[r2SCAN+U] Sr4Fe3MoO12 (Im-3m): energy above the convex hull = 14 meV/atom, mass per unit volume = 5.54 g/cm3
[r2SCAN+rVV10] WSeS (P-3m1): energy above the convex hull = 11 meV/atom, cohesion energy = 5.48 eV/atom, mass per unit volume = 8.43 g/cm3, E_form (SOC) = -0.730 eV/atom
[r2SCAN+rVV10] SnMgNa2Br6 (R3): energy above the convex hull = 46 meV/atom, cohesion energy = 3.08 eV/atom, mass per unit volume = 3.81 g/cm3, E_form (SOC) = -1.431 eV/atom
[r2SCAN meta-GGA] LuPrO3 (Pnma) (remark: 4f levels left out): energy above the convex hull = 0.0 meV/atom, mass per unit volume = 8.37 g/cm3
[r2SCAN+rVV10] C12H14Br2N2Zn (C2/c): energy above the convex hull = 133 meV/atom, cohesion energy = 4.68 eV/atom, mass per unit volume = 2.02 g/cm3
[r2SCAN+rVV10] C17H19NO2 (P21): energy above the convex hull = 139 meV/atom, cohesion energy = 4.93 eV/atom, mass per unit volume = 1.38 g/cm3
[r2SCAN+rVV10] C8H9N5O2S (P-1): energy above the convex hull = 288 meV/atom, cohesion energy = 4.72 eV/atom, mass per unit volume = 1.60 g/cm3
[r2SCAN+U] TiFe2CeO6 (P21/c): energy above the convex hull = 136 meV/atom, mass per unit volume = 5.67 g/cm3
[r2SCAN meta-GGA] CsSbS2O8 (P212121): energy above the convex hull = 0.0 meV/atom, cohesion energy = 4.28 eV/atom, mass per unit volume = 3.88 g/cm3, E_form (SOC) = -1.619 eV/atom
[r2SCAN+rVV10] C8H4N2S2 (P21/c): energy above the convex hull = 226 meV/atom, cohesion energy = 5.34 eV/atom, mass per unit volume = 1.75 g/cm3
[r2SCAN+rVV10] CuKCsAs (P21/m): energy above the convex hull = 0.0 meV/atom, cohesion energy = 2.67 eV/atom, mass per unit volume = 4.29 g/cm3
[r2SCAN+rVV10] CeBaRb2S4 (Imma): energy above the convex hull = 25 meV/atom, cohesion energy = 4.52 eV/atom, mass per unit volume = 3.87 g/cm3
[r2SCAN meta-GGA] GaPdZrLi (F-43m): energy above the convex hull = 0.0 meV/atom, cohesion energy = 4.22 eV/atom, mass per unit volume = 7.28 g/cm3
[r2SCAN+rVV10] C7H16ClNO4 (P21): energy above the convex hull = 153 meV/atom, cohesion energy = 4.23 eV/atom, mass per unit volume = 1.52 g/cm3
[r2SCAN meta-GGA] Ga2Pt2O7 (Fd-3m): energy above the convex hull = 107 meV/atom, cohesion energy = 4.54 eV/atom, mass per unit volume = 9.44 g/cm3, E_form (SOC) = -1.192 eV/atom
[r2SCAN meta-GGA] Rb3(O2)F2 (Immm): energy above the convex hull = 23 meV/atom, cohesion energy = 3.40 eV/atom, mass per unit volume = 3.56 g/cm3
[r2SCAN+rVV10] Ca4Sb3 (Pbam): energy above the convex hull = 0.0 meV/atom, cohesion energy = 3.67 eV/atom, mass per unit volume = 4.10 g/cm3, E_form (SOC) = -1.210 eV/atom
[r2SCAN meta-GGA] Cs6U5O12(AsO4)4 (P-1): energy above the convex hull = 0.0 meV/atom, cohesion energy = 5.39 eV/atom, mass per unit volume = 5.56 g/cm3, E_form (SOC) = -2.555 eV/atom
[r2SCAN+U] NpAuAg2Cl8 (P-1): energy above the convex hull = 44 meV/atom, mass per unit volume = 4.67 g/cm3
[r2SCAN+U] Sn2NpTlI8 (P2/m): energy above the convex hull = 43 meV/atom, mass per unit volume = 5.16 g/cm3
[r2SCAN meta-GGA] tetragonal SrC2: energy above the convex hull = 11 meV/atom, cohesion energy = 5.81 eV/atom, mass per unit volume = 3.24 g/cm3; vs experiment: density 3.2 g/cm³ (tetragonal)
[r2SCAN meta-GGA] Ag2SiS3 (C2/c): energy above the convex hull = 108 meV/atom, cohesion energy = 3.58 eV/atom, mass per unit volume = 4.40 g/cm3; vs experiment: Ag2SiS3 (monoclinic, P21/c): density 4.3988 g/cm³ (calculated from X-ray cell)
[r2SCAN meta-GGA] Os2TlRb3O8 (P-3m1): energy above the convex hull = 79 meV/atom, cohesion energy = 4.44 eV/atom, mass per unit volume = 5.69 g/cm3, E_form (SOC) = -1.335 eV/atom
[r2SCAN+rVV10] AuSbS2 (C2/c): energy above the convex hull = 45 meV/atom, cohesion energy = 3.37 eV/atom, mass per unit volume = 6.35 g/cm3, E_form (SOC) = -0.159 eV/atom
[r2SCAN+rVV10] SnCd2S4 (I-4): energy above the convex hull = 40 meV/atom, cohesion energy = 3.27 eV/atom, mass per unit volume = 4.46 g/cm3, E_form (SOC) = -0.629 eV/atom
[r2SCAN+rVV10] Bi3Ba8PI4 (R-3m): energy above the convex hull = 13 meV/atom, cohesion energy = 3.78 eV/atom, mass per unit volume = 5.27 g/cm3, E_form (SOC) = -1.588 eV/atom
[r2SCAN meta-GGA] Be2Er2GeO7 (P-421m) (remark: 4f levels left out): energy above the convex hull = 0.0 meV/atom, mass per unit volume = 6.99 g/cm3
[r2SCAN meta-GGA] NdGa3B4O12 (R32) (remark: 4f levels left out): energy above the convex hull = 8 meV/atom, mass per unit volume = 4.99 g/cm3
[r2SCAN+rVV10] ZrBi2Rb3Te6 (C2/m): energy above the convex hull = 45 meV/atom, cohesion energy = 3.24 eV/atom, mass per unit volume = 5.73 g/cm3
[r2SCAN meta-GGA] TlPuGeO5 (P-1): energy above the convex hull = 92 meV/atom, cohesion energy = 5.07 eV/atom, mass per unit volume = 8.18 g/cm3, E_form (SOC) = -2.159 eV/atom
[r2SCAN meta-GGA] YAgTe2O8 (I-4): energy above the convex hull = 75 meV/atom, cohesion energy = 4.33 eV/atom, mass per unit volume = 6.09 g/cm3, E_form (SOC) = -1.468 eV/atom
[r2SCAN meta-GGA] K5IrO6 (C2/m): energy above the convex hull = 0.0 meV/atom, cohesion energy = 3.72 eV/atom, mass per unit volume = 4.04 g/cm3, E_form (SOC) = -1.361 eV/atom, binding energy per atom relative to free atoms (SOC included) = 3.67 eV/atom